Calculated properties

NiMnFeO₄ in Imma; r2SCAN+rVV10; unit cell volume (Z = 4) 283.4 Å³; volume per atom 10.12 Å³
Rb₄GeSiTe₆ in P1; r2SCAN+rVV10; unit cell volume 483.8 Å³; number of formula units Z 1
PbSnSSe in R3m; PBEsol; unit cell volume (hexagonal axes, 12 atoms) 311.8 Å³; volume per atom 25.98 Å³
PbMgYTaO₆ in F4̄3m; SevenNet-l3i5 (machine-learned potential); unit cell volume (40 atoms) 510.8 Å³
Fe₃B₂ in P4/mbm; r2SCAN (remark: doubtful); unit cell volume 88.45 Å³; number of formula units Z 2; volume per atom 8.845 Å³
Zr₄ZnC₂Bi in P6̄m2; LDA; unit cell volume (8 atoms) 135.2 Å³; volume per atom 16.90 Å³
AgCu₂AsSe₄ in I4̄2m; HISS; unit cell volume 364.5 Å³; number of formula units Z 2; volume per atom 22.78 Å³
AuCd-type MoPt; SevenNet-0 (machine-learned potential); unit cell volume 61.93 Å³; number of formula units Z 2